Computed values

rhombohedral PdCoO2(01-12) on monoclinic HfSe3(001)
functional: r2SCAN+rVV10
shortest nearest-neighbor distance across the interface: 2.62 Å
interface dipole potential step ΔV: -0.23 eV

chalcopyrite CuAlTe2(001) on tetragonal AlInAs2(001) [zincblende (100)], fit 4
functional: r2SCAN+rVV10
distance between the closest film and substrate atoms: 2.35 Å

face-centered cubic Ag(100) on half-Heusler HoNiSb(100)
functional: r2SCAN+rVV10
shortest nearest-neighbor distance across the interface: 2.56 Å
interface dipole potential step ΔV: 0.613 eV

P-3m1 PdTe2(0001) on Pnnm RuAs2(010)
functional: r2SCAN+rVV10
shortest nearest-neighbor distance across the interface: 2.64 Å
interface dipole potential step ΔV: -0.06 eV

Fd-3m Pd13Te3(100) on Fm-3m SrS(100)
functional: r2SCAN+rVV10
shortest nearest-neighbor distance across the interface: 2.31 Å
interface dipole potential step ΔV: 1.56 eV

hexagonal TaSi2(0001) on rhombohedral MgB9N(0001)
functional: r2SCAN+rVV10
shortest nearest-neighbor distance across the interface: 2.16 Å
interface dipole potential step ΔV: -0.05 eV

cubic ZrN(100) on trigonal Ag2BaS2(0001)
functional: r2SCAN+rVV10
shortest nearest-neighbor distance across the interface: 2.48 Å
interface dipole potential step ΔV: -1.23 eV

tetragonal NbAs(001) on orthorhombic Sb2S3(101)
functional: r2SCAN+rVV10
shortest nearest-neighbor distance across the interface: 2.34 Å

P6/mmm ZrB2(10-11) on Fm-3m SnTe(110)
functional: r2SCAN+rVV10
shortest nearest-neighbor distance across the interface: 2.25 Å
interface dipole potential step ΔV: -0.58 eV

tetragonal TiAl3(112) on orthorhombic AlInN2(010) [wurtzite (10-10)]
functional: r2SCAN+rVV10
shortest nearest-neighbor distance across the interface: 1.97 Å
interface dipole potential step ΔV: 0.394 eV

fcc Pt(111) on orthorhombic InSbS3(001)
functional: r2SCAN+rVV10
shortest nearest-neighbor distance across the interface: 2.22 Å
interface dipole potential step ΔV: 0.612 eV

cubic Ti2C(110) on rhombohedral RbLuSe2(10-14)
functional: r2SCAN+rVV10
shortest nearest-neighbor distance across the interface: 2.35 Å
interface dipole potential step ΔV: 0.95 eV